Simulation summary

Sr₆Ca₂N₄Se (R3m, rhombohedral) was studied in WC (remark: doubtful: it includes the strain energy of another functional's geometry), where its excess enthalpy over a mechanical mixture of F4̄3m Ca₈N₄Se and F4̄3m Sr₈N₄Se equals -2.520 meV/atom.
Al₅PAsSb₃ (Imm2, orthorhombic) was studied in PET-OMAD-S (machine-learned potential), where its minimum optical phonon frequency ω_min at the Γ point (imaginary modes negative) equals 53.45 cm⁻¹, its mean phonon thermal conductivity κph at a temperature of 300 K equals 18.79 W m⁻¹ K⁻¹ and its directionally averaged lattice thermal conductivity at 300 K without isotope scattering equals 18.97 W m⁻¹ K⁻¹.
Y₁₁Ir₅O₂₈ (P1, triclinic) was studied in r²SCAN, where its cohesive energy with SOC equals 6.35 eV/atom.
Within HSE, V_F in cryolite-type Na₃ScF₆ (4e Wyckoff site, (x, y, z) = (0.15, 0.18, 0.45)) is found to have a charge-state transition level (+1/0) referenced to the VBM of 7.52 eV, a charge-state transition level (+1/0) under the CBM of 1.81 eV, a charge-state transition level (0/−1) referenced to the VBM of 8.34 eV and a charge-state transition level (0/−1) under the CBM of 0.99 eV.
Within GGA-PBEsol, the (11-20) surface of Si5C3 (P3m1) (6.3 Å film) is found to have a surface electron affinity (EA) of 4.62 eV.
Within r2SCAN with HSE06's shift, amorphous SnO₂-In₂O₃-WO₃ (molar ratio 74.3:9.3:16.4) (remark: a learned potential made the glass) is found to have a computed Tauc optical gap of 3.060 eV and a refractive index at a wavelength of 633 nm of 2.088.
Within r²SCAN, monoclinic CaC₂-III is found to have a high-frequency dielectric constant ε∞ of 3.67, an ionic dielectric constant of 5.08, a n of 1.92, a birefringence magnitude of 0.141, a sub-gap reflectivity R of 0.099 and an electronic dipole polarizability of 5.45 Å³ per formula unit. When CaC2 (I4/mmm) is measured, the size of the birefringence is 0.05 (at 589 nm). When CaC2 (phase not stated) is measured, the refractive index is 1.75 (at 589 nm, tetragonal form).
Y₁₆Zn₇PdS₃₂ (P4̄3m, cubic) was studied in r2SCANh, where its volume equals 23.6 A^3/atom.
Within vdW-DF-cx, a two-dimensional (2D) nanosheet of USbAsO₆ (remark: doubtful) is found to have an electron affinity (EA) of 4.24 eV.
RuSiO₆ (P2₁/c, monoclinic) was studied in r2SCAN+rVV10, where its D_calc equals 3.09 g/cm^3, its E_hull (compound itself excluded from the hull) equals 81 meV/atom and its cohesive energy equals 5.12 eV/atom.
MgIrGa (I2₁2₁2₁, orthorhombic) was studied in r²SCAN, where its hyperbolic spectral bandwidth Δ(ħω) equals 0.00 eV and its avg. Im ε_inter for λ from 800 to 2500 nm equals 48.
Within GGA-PBEsol, ZrTiO4 (I41md) (remark: doubtful: two programs disagree under PBEsol) is found to have a static k value of 355.9. As measured, ZrTiO4 (phase not stated) has a static permittivity of 39.9 (ceramic, furnace-cooled (low) form).